1. hexagonal Sc3In [P63/mmc]: optB88-vdW unit-cell volume 182.0 Å³, number of formula units Z 2
2. Zr4Ge2CN [P-3m1]: optB88-vdW unit cell volume (8 atoms) 130.9 Å³
3. ZrTi3O8 [P1]: SevenNet-l3i5+D3(BJ) (machine-learned potential) volume of the conventional unit cell 125.5 Å³, number of formula units Z 1
4. ordered Cd0.25Zn0.75S [P3m1]: PET-MAD-S 1.6+D3(BJ) (machine-learned potential) cell volume V (8 atoms) 164.9 Å³
5. V2MoTi [Immm]: DFT-r2SCAN conventional cell volume (Z = 2) 116.8 Å³, volume per atom 14.59 Å³
6. TlSrBr3 [R3c]: BEEF-vdW unit cell volume (hexagonal axes) 1249 Å³, number of formula units Z 6
7. FePd7 [Fm-3m]: r2SCAN+rVV10 volume of the conventional unit cell 463.8 Å³, number of atoms in the cell 32, volume per atom 14.49 Å³
8. Na3Cd2Cl7 [Cmc21]: DFT-r2SCAN conventional cell volume (48 atoms) 1151 Å³
9. ordered Sn0.5Si0.5S2 [P2]: PBE+D3 unit cell volume (18 atoms) 445.6 Å³, volume per atom 24.76 Å³
10. SrAg2S2 [C2/c]: DFT-r2SCAN cell volume V (20 atoms) 462.1 Å³, volume per atom 23.11 Å³
11. monoclinic wolframite-type cupric tungstate [P2/c]: DFT-r2SCAN (remark: not the ground state) unit-cell volume 130.3 Å³, number of atoms in the cell 12
12. BiRh2Se2 [P21/m]: DFT-r2SCAN unit cell volume 211.5 Å³, number of formula units Z 2
13. TiW [Cmmm]: DFT-r2SCAN volume of the conventional unit cell 64.03 Å³, number of formula units Z 2
14. Bi14Te13Se8 [R-3]: r2SCAN+rVV10 cell volume V (hexagonal axes) 3449 Å³, number of formula units Z 3
15. BaPdO3 [P63/mmc]: WC cell volume (10 atoms) 145.9 Å³
16. AuSn4Te5 [I4/mmm]: r2SCAN+rVV10 unit-cell volume (20 atoms) 592.8 Å³
17. Cs2SrV4O12 [P4/mmm]: DFT-r2SCAN cell volume (19 atoms) 353.8 Å³
18. CuCd2(PO4)2 [P-1]: r2SCAN+U unit cell volume 164.2 Å³, number of atoms in the cell 13, volume per atom 12.63 Å³
19. ScPb2TaO6 [Amm2]: DFT-PBE cell volume V 284.8 Å³, number of atoms in the cell 20
20. BaAuGa2Si [I4mm]: MS2 unit cell volume 217.1 Å³, number of atoms in the cell 10, volume per atom 21.71 Å³
21. EuSrSb2As2 [Pm]: DFT-PBEsol unit cell volume (Z = 1) 158.3 Å³
22. RbPdP [P4/nmm]: vdW-DF3-opt2 unit cell volume 180.5 Å³, number of atoms in the cell 6
23. FrBiN2 [Fd-3m]: PET-MAD-S 1.6 (machine-learned potential) unit cell volume 857.8 Å³, number of formula units Z 8, volume per atom 26.81 Å³
24. ScAuS2 [P3m1]: DFT-PBEsol conventional cell volume 79.61 Å³, number of formula units Z 1